Simulation summary

At the DFT (r2SCAN) level, CaPdZn [Pnma] shows a theoretical energy gap of 0.00 eV.
At the hybrid DFT (HSE06) level, Cu2SiTe3 [Cc] shows a theoretical energy gap of 0.88 eV.
According to r²SCAN+rVV10, C₁₃H₁₃AgN₂O₂S [P1̄] has a theoretical energy gap of 2.62 eV.
According to r²SCAN+rVV10, NiSb₂Se₄ [C2/m] has a theoretical energy gap of 0.60 eV.